DFT results

Compound; Symmetry; Case; Method; Remark; Highest zone-center phonon frequency [cm⁻¹]
bis(thiourea) cadmium thiocyanate (Cd(CH4N2S)2(SCN)2); P-1; -; r2SCAN+rVV10; without LO-TO splitting; 3553
intermetallic PtAu3; C2/m; -2.4% (001) biaxial strain; r2SCAN; without LO-TO splitting; 172
Ba2Ho(BO3)2Cl; P21/m; -; r2SCAN; without LO-TO splitting; 1348
zinc hexafluorotitanate (ZnTiF6); Fm-3m; -; PBEsol; without LO-TO splitting; 670
intermetallic Nb7Au; P4/mmm; -; HSE06; without LO-TO splitting; 248
MgCdZn2Se4; I-42m; -; r2SCAN+rVV10; without LO-TO splitting; 311
Cu2CdGeTe4; I-42m; at 1.5 GPa; r2SCAN; without LO-TO splitting; 231
strontium tantalum niobium oxide Sr4TaNbO9; P3c1; -; PET-OMat-S (machine-learned potential); without LO-TO splitting; 718
scandium indium oxide ScIn3O6; P-6m2; -; PBEsol; without LO-TO splitting; 638
niobium titanium silicide NbTiSi2; Pmn21; -; PET-MAD-S 1.6 (machine-learned potential); without LO-TO splitting; 458
InAl3Sb3As; R3m; -; PET-OMat-S (machine-learned potential); without LO-TO splitting; 340
thortveitite-type scandium pyrogermanate; -; -; HSE06; without LO-TO splitting; 1040
CrVMoTiC2; P4mm; -; HSEsol; without LO-TO splitting; 757
BaCa3S4; P4/mmm; -; SevenNet-l3i5 (machine-learned potential); without LO-TO splitting; 278
intermetallic Ta2Mn3Be; R-3m; -; r2SCAN; without LO-TO splitting; 607
cadmium mercury zinc sulfide Cd3Hg2ZnS6; P3m1; -; PBEsol; without LO-TO splitting; 321